Calculated properties

According to HSE, Ga2BiP [I-42d] has a calculated minimum vertical gap between the valence and conduction bands of 0.44 eV.
At the HSE level, Y2SnS4 [Fd-3m] shows a calculated minimum vertical gap between the valence and conduction bands of 2.04 eV, a calculated Eg (with SOC) of 1.94 eV and a calculated spin-orbit-corrected direct band-gap energy of 2.00 eV.